Computed values

Calculations on orthorhombic InOCl (Pmmn) with HSE06+D3(BJ) yield a unit cell volume (Z = 2) of 113.5 Å³ and a volume per atom of 18.92 Å³. With r2SCAN, we obtain for cubic Sc₃Al₅O₁₂ (Ia3̄d) a unit cell volume of 1590 Å³ and a number of formula units Z of 8. Calculations on TaNb3Ni2 (Amm2) with BEEF-vdW yield a cell volume V (12 atoms) of 188.9 Å³. With PBE, we obtain for trigonal NbCrMo₄N₆ (P3m1) a volume of the unit cell of 119.4 Å³ and a number of atoms in the cell of 12. Calculations on rhombohedral B₉C₂N₉ (R3m) with PBEsol yield a conventional cell volume (hexagonal axes) of 700.8 Å³, a number of formula units Z of 6 and a volume per atom of 5.840 Å³. Calculations on bridgmanite (MgSiO₃) (Pnma) with rigid-ion Morse (force field) yield a unit-cell volume (Z = 4) of 173.7 Å³ and a volume per atom of 8.685 Å³. With r²SCAN+D3(BJ), we obtain for triclinic InBrI₂ (P1̄) a volume of the conventional unit cell (Z = 2) of 337.7 Å³ and a volume per atom of 42.21 Å³. Calculations on trigonal Cu₂Zn₂Ga (P3̄m1) with r2SCAN yield a cell volume V (5 atoms) of 71.35 Å³.